At the DFT-PBEsol level, CaPdO₃ (P6₃22, #182) shows a cell volume (10 atoms) of 133.5 Å³.

At the DFT (r2SCAN) level, LiSbS (P2₁/m, #11) shows a cell volume (Z = 2) of 140.5 Å³ and a volume per atom of 23.41 Å³.

At the DFT-PBE level, Sr₂ZrHfS₆ (P3̄m1, #164) shows a cell volume of 250.2 Å³ and a number of formula units Z of 1.

At the SevenNet-l3i5 (machine-learned potential) level, face-centered cubic tantalum shows a cell volume of 75.39 Å³, a number of atoms in the cell of 4 and a volume per atom of 18.85 Å³.

At the DFT-PBEsol level, CdAgCu (Imma, #74) shows a cell volume of 196.6 Å³ and a number of formula units Z of 4.

At the DFT (LDA) level, magnesium metagermanate ilmenite shows a cell volume (hexagonal axes, 30 atoms) of 283.4 Å³ and a volume per atom of 9.446 Å³.

At the DFT (r2SCAN) level, CaTi3O7 (Pnma) shows a cell volume of 583.4 Å³ and a number of atoms in the cell of 44.

According to HISS, Cs4Ca2MgZnAs4 (I-42m) has a cell volume of 795.0 Å³ and a number of formula units Z of 2.

At the hybrid DFT (HSE06) level, HgAlSeI (P3m1, #156) shows a cell volume of 140.7 Å³, a number of atoms in the cell of 4 and a volume per atom of 35.17 Å³.

At the BEEF-vdW level, ZrWGeSi₃ (P4mm, #99) shows a cell volume of 92.65 Å³ and a number of atoms in the cell of 6.

At the Tersoff (force field) level, Si₇C (Amm2, #38) shows a cell volume of 274.7 Å³ and a number of atoms in the cell of 16.

According to DFT (r2SCAN), PdCuZn₂ (Fm3̄m, #225) has a cell volume of 212.8 Å³, a number of atoms in the cell of 16 and a volume per atom of 13.30 Å³.